Simulation summary

Within DFT-PBEsol, SrAl4S7 (space group C2/c) is found to have a formation energy of -1.3 eV atom⁻¹.